Crystal, Space group, Functional, Reflection dip wavelength λ_dip [nm], Reflectance R(λ_dip) [%]
Ru4MgY5, P4/mmm, r2SCAN meta-GGA, 480, 38
AgMnY2C, P4/mmm, r2SCAN meta-GGA, 620, 37
Rh4MgLa2As3, P-4m2, r2SCAN meta-GGA, 700, 44
AlGaLa, P-6m2, r2SCAN meta-GGA, 580, 44
Ni3Co5, Cmmm, r2SCAN meta-GGA, 520, 59
Ge5Se4S, C2/m, r2SCAN meta-GGA, 410, 65
CuRbBr3, I4/mmm, r2SCAN+U+rVV10, 410, 2
YLaB12, Fm-3m, r2SCAN meta-GGA, 660, 4
ZnRu2Sc3, P-3m1, r2SCAN meta-GGA, 460, 42
In3CuBa, I4mm, r2SCAN meta-GGA, 540, 52
AlIrCaSi2, I-4m2, r2SCAN meta-GGA, 670, 45
Al4Ag2Ba, Cmmm, r2SCAN meta-GGA, 450, 68
Sc3Ni, Immm, r2SCAN meta-GGA, 410, 42
Y2Ni3ZnSi4, P-4m2, r2SCAN meta-GGA, 670, 41
Zn5Ir, Cmmm, r2SCAN meta-GGA, 410, 48
Sn2GeTe3, Immm, r2SCAN+rVV10, 550, 70
Zn4CuSr2Si3, P-4m2, r2SCAN meta-GGA, 740, 39
IrCo, I41/amd, r2SCAN meta-GGA, 610, 63
Fe2LaGeSi, I4mm, r2SCAN meta-GGA, 460, 40
Ti2Ni2PdPtAl2, P-4m2, r2SCAN meta-GGA, 650, 42
BiLa4Te7, P-4m2, r2SCAN+rVV10, 670, 25
YbB12 (ytterbium dodecaboride), Fm-3m, r2SCAN meta-GGA, 460, 32
Hf3Sc, Pmm2, r2SCAN meta-GGA, 650, 48
Zn2Ru2SrB, P4/mmm, r2SCAN meta-GGA, 610, 35